Simulation summary

r2SCAN predicts that La5Co2Al2 (space group #55) has a number of electrons in occupied 5d states per La atom of 2.4, a normalized first moment of the occupied La 5d projected density of states about EF of -1.60 eV, a number of electrons in occupied 4f states per La atom of 0.2, a normalized first moment of the occupied La 4f projected density of states about EF of -1.18 eV, a number of electrons in occupied 3d states per Co atom of 7.9 and a normalized first moment of the occupied Co 3d projected density of states about EF of -1.59 eV. r2SCAN with HSE06 band edges gives Mg_i in alpha-Si3N4 (remark: further charges may be stable) a zero-phonon transition energy for hole capture by the q = 0 defect of 4.65 eV. r2SCAN+U predicts that TiGe2O6 (space group #58) has a G of 138 GPa and a modulus of elasticity of 349 GPa. WC gives Sc2Co3Si (space group #194) (remark: doubtful: it includes the strain energy of another functional's geometry) an E_form of -0.67 eV per atom. r2SCAN+rVV10 gives BaTiTe3 (space group #194) a number of electrons in occupied 5p states per Ba atom of 6.0, a normalized first moment of the occupied Ba 5p projected density of states about EF of -14.09 eV, a number of electrons in occupied 3d states per Ti atom of 2.8, a normalized first moment of the occupied Ti 3d projected density of states about EF of -2.37 eV, a number of electrons in occupied 5s states per Te atom of 1.9 and a normalized first moment of the occupied Te 5s projected density of states about EF of -10.95 eV. r2SCAN gives TiNb2Ru4Al (space group #160) (R3m ordering, 25% unlike pairs) a mean atomic volume of 14.8 Å3/atom. AMSET without the carriers' screening of phonons (r2SCAN's bands fitted to HSE06's, with spin-orbit coupling) predicts that TeSe3O (space group #1) has a relative contribution of polar optical phonons to electron scattering in the pure crystal at 600 K of 79 %, an AMSET peak σS² along the most favourable axis divided by σS² along the least favourable axis at equal n-type doping and 600 K of 3.6, a maximum n-type power factor along the best axis at 600 K (AMSET) of 5.7 μW/(cm K²), an electron conductivity σn at 600 K (10¹⁹ electrons/cm³, AMSET) of 3 S/cm and a μn from AMSET at 600 K and 10¹⁹ electrons/cm³ of 2 cm2/V·s. HSE06 predicts that InTiVF6 (space group C2/c) has a theoretical E_gap of 2.79 eV. r2SCAN predicts that ZnSnF6 (space group R-3) has a theoretical direct gap Eg^dir of 4.65 eV. HSE06+D3(BJ) gives Bi_Te in Zn4Se3Te (space group #25) (1 in every 4 substituted) (remark: doubtful: it includes the strain energy of another functional's geometry) a ΔE_sub of 1.94 eV. r2SCAN predicts that RhGa (space group #198) has an average Rh Bader charge of -0.59 e and an average Ga Bader charge of 0.59 e. r2SCAN+U gives InV(PO4)2 (space group #12) (600 K) a frequency below which phonons contribute 50% of κL in 100 nm grains of 96 1/cm and a frequency below which phonons contribute 90% of κL in 100 nm grains of 292 1/cm. r2SCAN predicts that Ba2Cu(BO3)2 (space group #12) has a b-axis hole mass mh,b of 2.8 m0. PBEsol gives ε-FeSi (space group P213) (+2% biaxial strain in the (001) plane) a lowest q = 0 optical phonon frequency ν_opt (minus sign if imaginary) of 199.3 1/cm. r2SCAN+U+rVV10 gives Tl4CrBr7 (space group #12) a Fermi-level DOS including spin-orbit effects of 0.16 per eV per atom. r2SCAN+rVV10 predicts that LiTlSnS2 (space group C2/m) has a convex hull distance ΔE_hull of 59 meV per atom, an E_coh per atom of 3.45 eV per atom, a crystal density of 5.35 g/cc and an energy of formation including the spin-orbit interaction of -0.702 eV per atom. r2SCAN predicts that Mg6In12Sn (space group #166) has an interband ε2 at 3 eV of 6.6 and an interband ε2 at 5 eV of 1.3. r2SCAN+rVV10 predicts that Zn(BF4)2 (space group #15) has a bulk modulus B of 13 GPa. r2SCAN gives NiRhGaAl (space group #47) a ħω_p (intraband, unscreened) of 6.34 eV, a minimum principal-axis bare plasma energy ħω_p,min of 5.01 eV, an energy of the lowest plasmon mode of 18.96 eV, a −ε1/ε2 at 633 nm of 0.04, a percentage of solar radiation absorbed by an opaque slab of 41 % and a luminous transmittance T_lum for a 10 nm thin film of 35 %. r2SCAN gives BaPd3AsP (space group #63) a number of electrons in occupied 4p states per As atom of 3.9, a normalized first moment of the occupied As 4p projected density of states about EF of -3.42 eV, a number of electrons in occupied 3p states per P atom of 3.7 and a normalized first moment of the occupied P 3p projected density of states about EF of -4.74 eV. r2SCAN predicts that Sc2CHF (space group #156) has an electric field gradient Vzz at F of 0.65 ×10²¹ V/m² and a fluorine electric field gradient (EFG) asymmetry parameter of 0.00. rSCAN gives RbFeGaF6 (space group #149) (sheared by +3.6% between the [0001] and [1-100] axes) a highest spin moment of any atom of 3.614 μB. r2SCAN gives Zr6ZnAs2 (space group P-62m) an electric field gradient Vzz at Zn of -3.53 ×10²¹ V/m², a zinc electric field gradient (EFG) asymmetry parameter of 0.00, a Zn NQCC (absolute value) of 10.4 MHz, a highest ν_NQR(Zn) of 3.13 MHz, an electric field gradient Vzz at As of 1.91 ×10²¹ V/m² and an arsenic electric field gradient (EFG) asymmetry parameter of 0.00. r2SCAN+rVV10 predicts that NiCoTe4 (space group #12) has a bulk modulus B of 51 GPa.